DFT results

MACE-MPA-0 (machine-learned potential) run on Li2NiFeO4 (space group I-4m2, tetragonal) finished: cell volume = 147.4 Å³, number of formula units Z = 2, volume per atom = 9.210 Å³